Calculated properties

RhTaO4 (space group Pbcn) by HSEsol → cell volume 259.2 Å³, number of atoms in the cell 24, volume per atom 10.80 Å³
tetragonal lithium manganese(III,IV) oxide by r2SCAN → volume of the unit cell (28 atoms) 280.0 Å³, volume per atom 10.00 Å³
PtTe2 (space group P-3m1) by r2SCAN+D3(BJ) → volume of the conventional unit cell 74.62 Å³, number of formula units Z 1
ScGa2CrO6 (space group R3) by PET-OMat-S (machine-learned potential) → conventional cell volume (hexagonal axes, Z = 3) 319.5 Å³
Mg3Cd4S2Se5 (space group R3m, rhombohedral) by AM05 → unit-cell volume (hexagonal axes, Z = 3) 1131 Å³, volume per atom 26.93 Å³
BaSc2Si2O8 (space group R-3, rhombohedral) by r2SCAN → volume of the conventional unit cell (hexagonal axes, Z = 3) 519.5 Å³
GeSi2Se6 (space group P-4n2, tetragonal) by r2SCAN+rVV10 → cell volume (Z = 2) 467.5 Å³
KLi2AcBi2 (space group P-3m1, trigonal) by r2SCAN+rVV10 → volume of the conventional unit cell 187.7 Å³, number of formula units Z 1, volume per atom 31.28 Å³
Mn2FeP (space group Pmmm, orthorhombic) by r2SCAN → unit-cell volume (4 atoms) 49.44 Å³
LaAg3Al2 (space group P6/mmm, hexagonal) by r2SCAN → unit cell volume 121.7 Å³, number of atoms in the cell 6
Na7TaO6 (space group R3, rhombohedral) by PBEsol → unit cell volume (hexagonal axes, 42 atoms) 546.7 Å³
TiTaNbMo5 (space group Immm, orthorhombic) by MACE-MPA-0 (machine-learned potential) → volume of the conventional unit cell (16 atoms) 262.1 Å³, volume per atom 16.38 Å³
AuSbO2 (space group P-1, triclinic) by r2SCAN+rVV10 → unit cell volume (Z = 20) 1163 Å³, volume per atom 14.54 Å³
In2Te2BrCl (space group Pm, monoclinic) by optB86b-vdW → unit cell volume 409.4 Å³, number of atoms in the cell 12
Nb2Pd4Au3 (space group C2/m, monoclinic) by r2SCAN → volume of the conventional unit cell 289.3 Å³, number of formula units Z 2
BiSbSTe2 (space group C2/m) by PBE+D3(BJ) → volume of the conventional unit cell (20 atoms) 613.0 Å³, volume per atom 30.65 Å³
Sc5SiSe4S (space group C2/m, monoclinic) by PBEsol → cell volume V (Z = 2) 457.2 Å³
Mg2NiSn (space group F-43m, cubic) by r2SCAN+rVV10 → cell volume V 273.3 Å³, number of atoms in the cell 16, volume per atom 17.08 Å³
6H-zinc monosulfide by PBE → cell volume V 241.6 Å³, number of atoms in the cell 12
Ti3Mn3IrRh2Sn3 (space group Imm2) by HISS+SOC → unit cell volume 349.5 Å³, number of atoms in the cell 24, volume per atom 14.56 Å³
CoPdNi2Ge4 (space group Pm, monoclinic) by PET-OMat-S (machine-learned potential) → unit cell volume (Z = 1) 114.1 Å³
LuB3O6 (space group R3) by r2SCAN → unit cell volume (hexagonal axes) 237.9 Å³, number of formula units Z 3
AlZr4N2S (space group P-6m2, hexagonal) by r2SCAN → unit cell volume (8 atoms) 125.5 Å³
YAgO2 (space group P63/mmc) by PBE → cell volume V 134.5 Å³, number of formula units Z 2